| Compound | Space group | System | Method | Remark | Result | experiment |
|---|---|---|---|---|---|---|
| Zr2NbB6 | #191 | - | DFT-r2SCAN | metallic, and in good metals electrons carry most of the heat | electronic thermal conductivity at room temperature from the Wiedemann–Franz law (PBEsol) 120 W/mK; K/G 1.16; speed of longitudinal sound waves 9.37 km s⁻¹; transverse sound velocity 5.93 km s⁻¹; mean sound speed 6.52 km s⁻¹; Debye temperature 904 K; κ_min 2.6 W/mK | - |
| Ni3RhAl4 | #123 | - | DFT-r2SCAN | metallic, and in good metals electrons carry most of the heat | κ_e (Wiedemann–Franz, 300 K) 98 W/mK; K/G 1.94; speed of longitudinal sound waves 6.90 km s⁻¹; transverse sound velocity 3.81 km s⁻¹; mean sound speed 4.25 km s⁻¹; Debye temperature 550 K; κ_min 1.5 W/mK | - |
| molybdenum mononitride (MoN) | #194 | 300 K | DFT-r2SCAN | metallic, and in good metals electrons carry most of the heat; the lattice part leaves out scattering by electrons, so may be too high | κ_e (Wiedemann–Franz, 300 K) 39 W/mK; lattice thermal conductivity along the a axis 27 W/mK; b-direction phonon thermal conductivity k_ph 27 W/mK; phonon thermal conductivity parallel to c 20 W/mK | MoN (phase not stated): thermal conductivity 16 W/(m K) (ceramic, 298 K, pressed and sintered) |
| TiAl2 | #141 | 300 K | DFT-r2SCAN | metallic, and in good metals electrons carry most of the heat; the lattice part leaves out scattering by electrons, so may be too high | κ_e (Wiedemann–Franz, 300 K) 43 W/mK; lattice thermal conductivity along the a axis 24 W/mK; b-direction phonon thermal conductivity k_ph 24 W/mK; phonon thermal conductivity parallel to c 16 W/mK | - |
| Zr2NbAu | #123 | - | DFT-r2SCAN | metallic, and in good metals electrons carry most of the heat | κ_e (Wiedemann–Franz, 300 K) 23 W/mK; K/G 3.50; speed of longitudinal sound waves 4.33 km s⁻¹; transverse sound velocity 1.97 km s⁻¹; mean sound speed 2.22 km s⁻¹; Debye temperature 243 K; κ_min 0.62 W/mK | - |
| scandium monogermanide (ScGe) | #63 | 300 K | DFT-r2SCAN | metallic, and in good metals electrons carry most of the heat; the lattice part leaves out scattering by electrons, so may be too high | κ_e (Wiedemann–Franz, 300 K) 34 W/mK; phonon thermal conductivity (κ_ph) 17 W/mK; lattice thermal conductivity κ_l in the absence of isotopic disorder 18 W/mK; phonon thermal conductivity for a grain size of 100 nm 11 W/mK; thermal diffusivity α (lattice only) 8.4 mm²/s; constant-volume heat capacity 2.02 MJ/(m³ K); heat-capacity-weighted relative anharmonic linewidth (% of phonon frequency) 0.51 | - |
| β-niobium subnitride | #162 | - | DFT-r2SCAN | metallic, and in good metals electrons carry most of the heat | κ_e (Wiedemann–Franz, 300 K) 22 W/mK; K/G 2.00; speed of longitudinal sound waves 7.41 km s⁻¹; transverse sound velocity 4.06 km s⁻¹; mean sound speed 4.52 km s⁻¹; Debye temperature 566 K; κ_min 1.5 W/mK | - |
| B2 SrCd | - | - | DFT-r2SCAN | metallic, and in good metals electrons carry most of the heat | κ_e (Wiedemann–Franz, 300 K) 37 W/mK; K/G 1.64; speed of longitudinal sound waves 3.11 km s⁻¹; transverse sound velocity 1.80 km s⁻¹; mean sound speed 2.00 km s⁻¹; Debye temperature 186 K; κ_min 0.36 W/mK | - |